First-principles data

crystal  space group  method  result
Cs2MnCl6  Fm-3m  r²SCAN+rVV10  cell volume 1027 Å³; number of formula units Z 4
Lu4S2TeSeH4  C2/m  r2SCAN  cell volume 373.1 Å³; number of atoms in the cell 24